* K3Mn2GeCl9 (P-3m1): r²SCAN+U+rVV10 cell volume V (15 atoms) 388.4 Å³
* Sr3SeTe2 (P-3m1, no. 164): HSE06 hybrid DFT unit-cell volume 211.1 Å³, number of atoms in the cell 6
* tetragonal CuSrO2: r2SCAN meta-GGA cell volume (Z = 1) 52.64 Å³
* LaCuOS (P-6m2): PET-MAD-S 1.6 (machine-learned potential) volume of the conventional unit cell 79.71 Å³, number of formula units Z 1
* CdCaF4 (R-3m, no. 166): r2SCAN meta-GGA unit cell volume (hexagonal axes, 36 atoms) 475.9 Å³
* rhombohedral BiBaO3 (R-3, no. 148): MACE-MPA-0 (machine-learned potential) unit-cell volume (hexagonal axes, 30 atoms) 515.7 Å³, volume per atom 17.19 Å³
* Tl2TeI6 (P2_1/c, no. 14): vdW-DF2 volume of the conventional unit cell (Z = 2) 832.0 Å³
* Cd2Mg3O5 (R-3m, no. 166): MS0 unit cell volume (hexagonal axes) 325.7 Å³, number of formula units Z 3
* gamma-Ge3N4 (Fd-3m, no. 227): B3LYP unit cell volume (56 atoms) 566.7 Å³
* AlGaNi4Zr2 (P-3m1, no. 164): r2SCAN meta-GGA unit cell volume 115.4 Å³, number of formula units Z 1, volume per atom 14.42 Å³
* ZnCoTa2 (P4/mmm, no. 123): r2SCAN meta-GGA cell volume 59.26 Å³, number of atoms in the cell 4
* AlGeP (R3m): DFT (PBEsol) cell volume (hexagonal axes) 382.8 Å³, number of formula units Z 6